DFT results

formula & symmetry & method & result \\
\hline
K$_{4}$Na$_{2}$AsP & P$\bar{6}$m2 & DFT-HSE06 & unit-cell volume 252.6 Å³; number of formula units Z 1; volume per atom 31.57 Å³ \\
Ti4Ni2Si3Ge & Amm2 & MACE-MPA-0 (machine-learned potential) & unit-cell volume 281.9 Å³; number of atoms in the cell 20 \\
BaCuBiSe3 & P21/m & MACE-MPA-0+D3(BJ) (machine-learned potential) & unit-cell volume (Z = 2) 330.2 Å³; volume per atom 27.51 Å³ \\
epsilon-dititanium nitride & P4$_{2}$/mnm & DFT-PBEsol & unit-cell volume 72.19 Å³; number of formula units Z 2 \\
SrThF$_{6}$ & Cmmm & DFT-r2SCAN & unit-cell volume (32 atoms) 436.5 Å³ \\
wurtzite magnesium telluride & P6$_{3}$mc & r2SCAN+D3 & unit-cell volume (Z = 2) 132.9 Å³ \\
MgO & Fm-3m & DFT-PBE & unit-cell volume (Z = 4) 76.56 Å³ \\
Sr$_{2}$Cu$_{2}$HfSe$_{5}$ & C2/m & DFT-HSE06 & unit-cell volume 474.4 Å³; number of formula units Z 2 \\
Y$_{3}$Sc$_{2}$GaN$_{6}$ & P3m1 & DFT-PBEsol & unit-cell volume 149.1 Å³; number of formula units Z 1; volume per atom 12.43 Å³ \\
Pd2Ge & P4/nmm & SG4 & unit-cell volume 90.69 Å³; number of atoms in the cell 6 \\
Ta$_{3}$VO$_{10}$ & Amm2 & DFT-PBE & unit-cell volume (28 atoms) 471.0 Å³ \\
Th$_{5}$Au$_{2}$Bi & I4/mcm & r2SCAN+rVV10 & unit-cell volume (32 atoms) 919.4 Å³; volume per atom 28.73 Å³ \\
Mg$_{3}$Cd$_{3}$Se$_{4}$Te$_{2}$ & P3m1 & DFT-r2SCAN & unit-cell volume (12 atoms) 356.2 Å³; volume per atom 29.68 Å³ \\
Ni & I4/mmm & EAM (force field) & unit-cell volume 22.32 Å³; number of atoms in the cell 2 \\
Ti2VCu & P42/mmc & HSE03 & unit-cell volume 115.2 Å³; number of formula units Z 2; volume per atom 14.40 Å³ \\
Heusler Co$_{2}$TiAl & Fm$\bar{3}$m & PET-OMATPES (a learned potential that was trained on r2SCAN), at its own relaxed structure and not DFT's & unit-cell volume (16 atoms) 195.4 Å³; volume per atom 12.21 Å³ \\
AlCu$_{3}$ & R$\bar{3}$m & r2SCAN+D4 & unit-cell volume (hexagonal axes, 12 atoms) 143.0 Å³ \\
YCu$_{2}$Al$_{3}$ & P6/mmm & DFT-HSE06 & unit-cell volume (Z = 1) 99.93 Å³ \\
LiEuSb & P6$_{3}$/mmc & DFT-r2SCAN & unit-cell volume 321.7 Å³; number of atoms in the cell 12 \\
Ba2MgN6C6O6 & R-3 & DFT-PBEsol & unit-cell volume (hexagonal axes) 705.6 Å³; number of formula units Z 3 \\
TeO2 & C2/c & HSE06+D3(BJ) & unit-cell volume 180.8 Å³; number of formula units Z 4 \\
Ga2Al3P5 & Imm2 & GFN1-xTB (tight binding) & unit-cell volume 436.2 Å³; number of formula units Z 2 \\
Bi$_{5}$Sb$_{3}$C$_{6}$H$_{12}$Te$_{10}$Cl$_{4}$ & P1 & rev-vdW-DF2 & unit-cell volume 905.6 Å³; number of formula units Z 1 \\
bismuth oxyselenide (Bi$_{2}$O$_{2}$Se) & C2/c & SevenNet-l3i5+D3(BJ) (machine-learned potential) & unit-cell volume (Z = 4) 379.3 Å³ \\
ZrTiTa12W2 & Fm-3 & DFT-PBEsol & unit-cell volume 1144 Å³; number of formula units Z 4 \\
GeSi$_{5}$ & I$\bar{4}$m2 & PET-OMat-S (machine-learned potential) & unit-cell volume (Z = 2) 250.6 Å³; volume per atom 20.89 Å³ \\
Co$_{2}$NiCu$_{3}$Sn$_{6}$ & R$\bar{3}$ & MACE-MPA-0 (machine-learned potential) & unit-cell volume (hexagonal axes, Z = 3) 652.8 Å³ \\
Sr$_{3}$Ca$_{5}$Mn$_{7}$FeO$_{24}$ & Cm & r2SCAN+U & unit-cell volume (Z = 2) 853.6 Å³; volume per atom 10.67 Å³ \\
yttrium oxytelluride (Y$_{2}$O$_{2}$Te) & I4/mmm & DFT-PBEsol & unit-cell volume (10 atoms) 185.2 Å³ \\
Bi$_{3}$Se$_{3}$O$_{2}$ & I4/mmm & r2SCAN+D3(BJ) & unit-cell volume (Z = 4) 722.1 Å³ \\
Ti$_{6}$InBi & Pm$\bar{3}$ & DFT (LDA) & unit-cell volume 137.0 Å³; number of formula units Z 1 \\
ZnIn2P2O7 & P-421m & DFT-r2SCAN & unit-cell volume (Z = 2) 420.5 Å³ \\